Calculated properties

According to r2SCAN and HSE06, Li<sub>3</sub>Nb<sub>4</sub>O<sub>12</sub> (P1, no. 1) has a strongest infrared line of 552 cm-1, a strongest infrared line's intensity of 4812 km/mol, a total infrared intensity of 31615 km/mol and a highest polar longitudinal frequency of 918 cm-1.
According to PBEsol, Rh3AgGa2 (P2/m) (remark: doubtful: it relaxed to a cell whose proportions differ from the given one's by over 8%) has a density of states within about 0.2 eV of the Fermi level of 0.540 states/eV per atom, a shear modulus (Hill average) of 56.14 GPa, a Young's modulus (Hill average) of 154.2 GPa, a Poisson's ratio (Hill average) of 0.374, a longitudinal speed of sound in a polycrystal of 5.026 km/s and a transverse speed of sound in a polycrystal of 2.258 km/s.
According to r2SCAN+rVV10, C<sub>13</sub>H<sub>20</sub>BNO<sub>2</sub> (P-1, no. 2) has an electrons per atom (filled shells, C 2p) of 2.9, a band centre from the valence band top (filled shells, C 2p) of -4.60 eV, an electrons per atom (filled shells, H 1s) of 0.7, a band centre from the valence band top (filled shells, H 1s) of -5.18 eV, an electrons per atom (filled shells, B 2p) of 1.4 and a band centre from the valence band top (filled shells, B 2p) of -4.75 eV.
At the optB88-vdW level, TeSe<sub>2</sub> (C2/m, no. 12) (-1% uniaxial strain along [001]) shows a lowest optical phonon at the zone centre (negative if imaginary) of -69.69 cm⁻¹.